Computed values

Within DFT-r2SCAN, Ba3SiO5 (I4/mcm) is found to have a pressure coefficient dω/dp of the highest optical phonon of 5.0 cm-1/GPa, a Grüneisen parameter of the highest-frequency mode of 0.47, a lowest Grüneisen parameter among modes from 50 cm-1 upward of 0.2 and a bulk modulus B of 83 GPa.

Within DFT-HSE06, Sr$_{3}$Ca$_{5}$Mn$_{5}$Ti$_{3}$O$_{24}$ (P1, #1) is found to have a size of the largest magnetic moment inside any manganese atomic sphere of 2.58 Bohr magnetons.

Within r2SCAN+rVV10, P4$_{1}$2$_{1}$2 TeO$_{2}$(101) on an I-42d SiO$_{2}$(101) substrate is found to have a shortest interatomic distance across the interface of 1.64 Å.

Within DFT-r2SCAN, intermetallic BaIn$_{3}$Al (I4mm, #107) is found to have a Drude plasma energy ħΩ_p of 3.79 eV, an rms band velocity at the Fermi level of 8.61 ×10⁵ m/s, a ρλ of 31.2 ×10⁻¹⁶ Ω m², a minimum plasma frequency of 2.48 eV, an ω$_{p}$,max of 4.30 eV and an electrical resistivity times electron mean free path (ρ·λ) for transport along the best axis of 25.1 ×10⁻¹⁶ Ω m².

amorphous Ta$_{0.33}$W$_{0.31}$Ba$_{0.19}$Ti$_{0.17}$O$_{2.29}$ was studied in r2SCAN+rVV10 (remark: a learned potential made the glass; this method failed its lab check; its conductivities tend to be low), where its κ$_{AF}$ at 600 K equals 0.562 W/m-K.

GdCo4B (P6/mmm) was studied in DFT-r2SCAN, where its formation enthalpy equals -0.20 eV atom⁻¹.

Within DFT-HSE06, RbRa$_{4}$F$_{10}$ (rubidium radium fluoride) (I4/mmm, #139) is found to have a computed E$_{g}$ (one spin channel) of 8.21 eV.

intermetallic CoNi$_{12}$Al$_{3}$ (P4/mmm, #123) was studied in DFT-r2SCAN, where its Drude plasma energy ħΩ_p equals 3.89 eV, its rms band velocity at the Fermi level equals 3.36 ×10⁵ m/s, its ρλ equals 13.1 ×10⁻¹⁶ Ω m², its minimum plasma frequency equals 3.10 eV, its ω$_{p}$,max equals 4.23 eV and its electrical resistivity times electron mean free path (ρ·λ) for transport along the best axis equals 11.2 ×10⁻¹⁶ Ω m².

Within DFT-HSE06, W$_{2}$GeC (P6$_{3}$/mmc, #194) (fixed Nb$_{2}$GeC cell) is found to have a frequency of the lowest Γ-point optical mode (negative values denote imaginary frequencies) of 42.13 1/cm.

Within DFT-r2SCAN, Sc2Mn2Ni15 (R-3m) is found to have a worst-axis ρ$_{0λ}$ of 15.8 ×10⁻¹⁶ Ω m² and a degree of spin polarization of the current of 42 %.

Bi2CuS3 (P-1) was studied in r2SCAN+rVV10, where its hull distance equals 127 meV per atom, its atomization energy per atom equals 3.33 eV atom⁻¹, its volumetric mass density equals 6.51 g/cm³ and its SOC-corrected formation energy equals -0.180 eV atom⁻¹.

Sc$_{5}$Zr$_{5}$Ge$_{6}$ (scandium zirconium germanide) (Amm2, #38) was studied in DFT-r2SCAN, where its second-order elastic constant C$_{44}$ equals 80.9 GPa, its second-order elastic constant C$_{55}$ equals 70.2 GPa and its second-order elastic constant C$_{66}$ equals 71.1 GPa.

Within r2SCAN+rVV10, Pnma CoB(001) on a P4$_{2}$/mnm MgF$_{2}$(110) substrate (remark: this method failed a lab check: work of separation) is found to have a W$_{sep}$ of 0.64 J m⁻².

BiZnO$_{3}$ (bismuth zinc oxide) (R3, #146) was studied in DFT-r2SCAN, where its n$_{o}$ equals 2.595 and its n$_{c}$ equals 2.435.

intermetallic Ca$_{3}$Pd$_{2}$Ga$_{9}$ (Immm, #71) was studied in DFT-r2SCAN, where its Re(ε) at 633 nm equals -6.2 and its ε$_{2}$ at 633 nm equals 30.

rutile NiF2 (P42/mnm) (at 300 K) was studied in r2SCAN+U, where its lattice thermal conductivity along the a axis equals 15 W/m-K, its lattice thermal conductivity along [010] equals 15 W/m-K and its κ$_{ph}$ ∥ c equals 26 W/m-K.

Mg$_{2}$SiSe$_{4}$ (Pnma, #62) (temperature: 600 K) was studied in DFT-r2SCAN, where its lattice thermal conductivity along the a axis equals 1.1 W/m-K, its lattice thermal conductivity along [010] equals 1.3 W/m-K and its κ$_{ph}$ ∥ c equals 2.0 W/m-K.

Within OFR2, MoAsP (Pmc2$_{1}$, #26) (superlattice with 1/1 periodicity) is found to have a DOS within ~0.4 eV of E$_{F}$ of 0.224 states/eV per atom.

Within SevenNet-l3i5 (machine-learned potential), Bi$_{4}$S$_{3}$ (bismuth sulfide) (R-3m, #166) (remark: doubtful: it includes the strain energy of another functional's geometry) is found to have a formation enthalpy of -0.22 eV atom⁻¹.

Sn$_{2}$O$_{3}$ (tin oxide) (R-3, #148) was studied in rVV10, where its volume equals 17.3 Å3/atom.

Within DFT-r2SCAN, intermetallic Hf$_{4}$IrPt$_{3}$ (Pmm2, #25) (remark: metallic, and in good metals electrons carry most of the heat) is found to have a bulk modulus divided by modulus of rigidity of 3.64, a speed of sound (longitudinal) of 3.96 km/s, a transverse sound velocity of 1.77 km/s, an average speed of sound of 2.00 km/s, a Debye characteristic temperature of 225 K and an amorphous limit of the lattice thermal conductivity of 0.60 W/m-K.

S on Te's site in Ag2GeTeS2 (Imm2) (in the growth that favours it most) was studied in r2SCAN+rVV10 with HSE06 band edges, where its defect formation energy E^f for a mid-gap Fermi level equals 0.20 eV.

Within AM05, Al$_{5}$P$_{3}$BiSb (R3m, #160) (+3.6% shear, axes [1-100] and [0001]) is found to have a DOS within ~0.2 eV of E$_{F}$ of 0.076 states/eV per atom.

intermetallic EuCu$_{4}$Al$_{8}$ (I4/mmm, #139) was studied in DFT-r2SCAN, where its average Eu Bader charge equals 1.10 e, its average Cu Bader charge equals -1.38 e and its average Al Bader charge equals 0.55 e.

Within DFT-r2SCAN, intermetallic V$_{3}$Nb$_{2}$Al (P4/mmm, #123) is found to have a compression modulus of 167 GPa.

Within DFT-PBEsol, Sr2CoPdAs2 (P-6m2) is found to have a volumetric mass density of 6.13 g/cm³, an E$_{compound}$ − E$_{competing}$ phases of 120 meV per atom and a density of states at the Fermi energy of 0.73 per eV per atom.

Within r2SCAN+rVV10, I-43d Th$_{3}$P$_{4}$(100) on a Fm-3m CaTe(100) substrate is found to have a W$_{sep}$ of 0.77 J m⁻², a shortest interatomic distance across the interface of 2.94 Å and an interface dipole potential of -0.13 eV.

NiMoF6 (R-3) was studied in r2SCAN+U, where its shear modulus equals 28.2 GPa, its Young's modulus of elasticity equals 64.7 GPa, its Poisson's ratio equals 0.15, its volumetric mass density equals 4.33 g/cm³, its bulk modulus −V(∂P/∂V) equals 26.3 GPa and its universal elastic anisotropy (A$_{U}$) equals 3.1.

Electron carriers in GaNbO$_{4}$ (gallium niobium oxide) (I-4, #82) was studied in HSE06+SOC, where its maximum power factor divided by relaxation time at 600 K equals 18 ×10¹⁰ W/(m K² s) and its maximum power factor divided by relaxation time at 900 K equals 22 ×10¹⁰ W/(m K² s).

Within DFT-r2SCAN, Pd$_{6}$Sn$_{2}$Sb (palladium tin antimonide) (P-62m, #189) is found to have a mean atoms-in-molecules (AIM) basin volume for Pd of 17.3 Å3, a mean atoms-in-molecules (AIM) basin volume for Sn of 16.7 Å3 and a mean atoms-in-molecules (AIM) basin volume for Sb of 17.0 Å3.

Cu$_{2}$ZnSiTe$_{2}$S$_{2}$ (C2, #5) was studied in DFT-r2SCAN, where its second-order elastic constant C$_{46}$ equals 2.6 GPa.

Within DFT-r2SCAN, intermetallic Sc$_{2}$IrPdIn$_{4}$ (Amm2, #38) is found to have a DOS(E$_{F}$) of 0.51 per eV per atom.